Calculated properties

Calculations on LaPt (Pnma) with r²SCAN yield a La-site Vzz of 7.04 ×10²¹ V/m², a La-site field-gradient asymmetry parameter of 0.49, a magnitude of the La quadrupole coupling constant of 35.1 MHz and a highest ν_NQR(La) of 7.33 MHz.